Simulation summary

Formula & Symmetry & Theory & Result \\
\hline
WMoS3Te & P3m1 & PBE+D3(BJ) & conventional cell volume 113.3 Å³; number of formula units Z 1 \\
BaCuZn$_2$ & #160 & vdW-DF-C09 & cell volume V (hexagonal axes) 268.2 Å³; number of atoms in the cell 12 \\
Ca$_3$Pd$_4$ & #148 & DFT-r2SCAN & unit cell volume (hexagonal axes, Z = 6) 866.0 Å³ \\
BFe & #62 & DFT-PBEsol & unit cell volume 61.68 Å³; number of atoms in the cell 8 \\
AgZn$_2$Zr$_2$ & #127 & DFT-r2SCAN & volume of the conventional unit cell 183.3 Å³; number of formula units Z 2 \\
GePt$_6$Si$_2$ & #174 & DFT-PBEsol & cell volume 131.7 Å³; number of formula units Z 1 \\
VHfS2Se2 & P-3m1 & PBE+D3(BJ) & unit cell volume (6 atoms) 120.1 Å³; volume per atom 20.01 Å³ \\
tiemannite (HgSe) & - & r²SCAN+D3(BJ) & conventional cell volume 234.7 Å³; number of formula units Z 4 \\
Al$_4$As$_3$P & #38 & DFT-r2SCAN & unit cell volume (16 atoms) 356.4 Å³ \\
cubic CsSnBr3 & Pm-3m & DFT-r2SCAN & volume of the unit cell 197.1 Å³; number of formula units Z 1 \\
Ba2Mn2AlF11 & P32 & r²SCAN+U & unit cell volume (Z = 3) 681.6 Å³; volume per atom 14.20 Å³ \\
AuAlS2 & R3m & DFT-HSE06 & volume of the unit cell (hexagonal axes) 218.7 Å³; number of atoms in the cell 12 \\